DFT results

r2SCAN predicts that the (010) facet of Ba2PdPt2 [Cmce, No. 64] has a N adsorption energy with the functional used in this calculation of 0.81 eV.